First-principles data

Compound  Symmetry  Case  Method  Mean absorption of a small sphere in water from 400 to 700 nm [μm² per μm³]  Mean absorption of a small sphere in water from 700 to 1350 nm [μm² per μm³]  Mean ε2 of the transitions between bands from 800 to 2500 nm
intermetallic Y₂AgAl₃  No. 8  wavelength: 633, thickness: 10  DFT (PBEsol)  15.5  5.9  36.5